[r²SCAN+U] triclinic TiNbO₄ (P1̄): density = 5.02 g/cm³
[r²SCAN] hexagonal LaMgCu₂ (P6₃/mmc): density = 5.78 g/cm³
[r²SCAN] orthorhombic Ni₇B (Cmcm): density = 8.85 g/cm³, energy above competing phases = 61 meV/atom, cohesive energy = 4.90 eV/atom, states at Fermi level = 1.09 per eV per atom
[r²SCAN] a-Co₆₈B₃₂ (remark: a learned potential made the glass): density = 8.03 g/cm³
[r²SCAN] orthorhombic LaSn₂ (Cmmm), no spin: density = 7.01 g/cm³, cohesive energy = 4.20 eV/atom, states at Fermi level = 0.444 per eV per atom
[r²SCAN] AgAuSb2Te4 (C2/c): density = 6.93 g/cm³, energy above competing phases = 12 meV/atom, cohesive energy = 2.67 eV/atom
[r²SCAN+rVV10] melt-quenched amorphous 66.7Ta₂O₅-33.3HfO₂ (mol%) (remark: a learned potential made the glass): density = 7.858 g/cm³, Young's modulus = 99.331 GPa, mean coordination of the cations = 5.733, mean bond length = 1.987 Å, formation energy = -3.139 eV/atom
[r²SCAN] orthorhombic Na₂La₂Ag(BO₃)₃ (Amm2): density = 4.66 g/cm³, energy above competing phases = 40 meV/atom, cohesive energy = 6.03 eV/atom
[r²SCAN] orthorhombic La₄Ag₃Ga (Pmm2): density = 6.91 g/cm³, energy above competing phases = 34 meV/atom, cohesive energy = 3.74 eV/atom, states at Fermi level = 0.97 per eV per atom
[r²SCAN] tetragonal ScNi₂Sb₂ (P4/nmm): density = 7.20 g/cm³
[r²SCAN] trigonal Al₂Hf₃N₅ (P3m1): density = 9.54 g/cm³, energy above competing phases = 242 meV/atom, cohesive energy = 6.58 eV/atom, states at Fermi level = 0.07 per eV per atom
[r²SCAN] tetragonal ZnHfMoO₆ (I4₁/amd): density = 6.11 g/cm³, energy above competing phases = 86 meV/atom, cohesive energy = 5.89 eV/atom
[r²SCAN+rVV10] BaTe (P63/mmc): density = 5.10 g/cm³, energy above competing phases = 40 meV/atom, cohesive energy = 4.44 eV/atom; vs experiment: BaTe (Fm-3m): density = 5.13 g/cm³ (298 K), cohesive energy = 707 kJ/mol (heats of formation)
[MS2] cubic PdAl₂ (Fm3̄m): density = 5.19 g/cm³, states at Fermi level = 0.38 per eV per atom
[r²SCAN+U] cubic Cu₃TcO₄ (P4̄3m): density = 5.95 g/cm³
[r²SCAN+rVV10] Bi2SbSe5 (C2/m): density = 6.47 g/cm³, energy above competing phases = 24 meV/atom, cohesive energy = 3.02 eV/atom
[r²SCAN+rVV10] melt-quenched amorphous Si₂₉Sb₉Sn₈Te₅₄ (remark: a learned potential made the glass): density = 4.798 g/cm³, Young's modulus = 21.636 GPa, mean coordination = 2.817, mean bond length = 2.637 Å, formation energy = 0.004 eV/atom
[r²SCAN+rVV10] amorphous Nb50La35Hf15 oxide (remark: a learned potential made the glass): density = 5.93 g/cm³
[r²SCAN+rVV10] tetragonal HfWO₅ (P4/nmm): density = 7.16 g/cm³, energy above competing phases = 123 meV/atom, cohesive energy = 7.06 eV/atom
[r²SCAN+rVV10] Os3O6Br4 (Pmmm): density = 6.88 g/cm³, energy above competing phases = 41 meV/atom, cohesive energy = 4.51 eV/atom, states at Fermi level = 0.49 per eV per atom
[r²SCAN] hexagonal Y₃CuSiS₇ (P6₃): density = 4.01 g/cm³, energy above competing phases = -30 meV/atom, cohesive energy = 5.24 eV/atom; vs experiment: density = 4.069 g/cm³ (hexagonal, X-ray density)
[r²SCAN+rVV10] amorphous Ge15P15Se35Te35 (remark: a learned potential made the glass): density = 4.59 g/cm³
[r²SCAN] tetragonal La₄BiS₇ (P4̄m2): density = 5.641 g/cm³, mean distance to the nearest neighbour = 2.908 Å, lattice constant a = 4.114 Å, lattice constant c = 17.20 Å, mean distance from the Bi site to its 8 nearest neighbours = 3.187 Å
[r²SCAN] trigonal YAl₂Si₂ (P3̄m1): density = 3.30 g/cm³, energy above competing phases = -12 meV/atom, cohesive energy = 4.54 eV/atom, states at Fermi level = 0.31 per eV per atom